La12Ru6In in Im-3 by r2SCAN → σ_abs/V for a small spherical nanoparticle in water at λ = 400–700 nm 15 μm²/μm³, σ_abs/V for a small spherical nanoparticle in water at λ = 700–1350 nm 4.4 μm²/μm³
MgAl2S4 in Pnma by r2SCAN → position of the strongest infrared absorption band 302 1/cm, intensity of the strongest IR band 575 km/mol, total intensity of the IR-active modes 3884 km/mol, max. polar LO freq. 541 1/cm
tetragonal ZnSiAs2(110)/cubic ZnS(110) heterointerface by HSE06 (remark: not checked against measurements) → ΔEv (ZnSiAs2 relative to ZnS) 1.62 eV, ΔEc (ZnSiAs2 relative to ZnS) -0.09 eV
La4As3Te in Pmmm by r2SCAN+rVV10 → single-crystal elastic constant C11 122 GPa, single-crystal elastic constant C12 20.8 GPa, single-crystal elastic constant C13 65.9 GPa, single-crystal elastic constant C22 167 GPa, single-crystal elastic constant C23 21.1 GPa, single-crystal elastic constant C33 121 GPa